First-principles data

Crystal; Symmetry; Case; Theory; Remark; Surface energy per unit area [J/m^2]
Pd₄Au₃Sn; I4/mmm; (100) surface, 8.4 Å slab; HSE12s; doubtful: it includes the strain energy of another functional's geometry; 1.1
Cs3MgCl5; I4/mcm; (102) surface; r²SCAN+rVV10; -; 0.3
BaRhIn₃Sn; Pmma; (102) surface; r2SCAN; -; 0.7
BaZnGaF₇; P2₁/c; (100) surface; r2SCAN; -; 0.5